compound & symmetry & theory & remark & GaAl$_2$PAs$_2$–InAl$_2$PAs$_2$ mixing energy (Immm endmembers as reference) [meV/atom] \\
\hline
InGaAl4P2As4 & C2/m & MS0 & doubtful: it includes the strain energy of another functional's geometry & -1.094 \\